{"compound": "aluminium sulphide(001) slab", "space_group": "No. 122", "method": "DFT-r2SCAN", "surface energy σ [J/m^2]": 0.2}
{"compound": "amorphous As0.28Sb0.23Te0.24Se0.25", "method": "r²SCAN+rVV10", "remark": "a learned potential made the glass", "density ρ [g cm⁻³]": 5.275, "Young modulus [GPa]": 18.888, "average coordination number": 2.593, "average bond length d_avg [Å]": 2.651, "energy of formation ΔEf [eV/atom]": -0.015}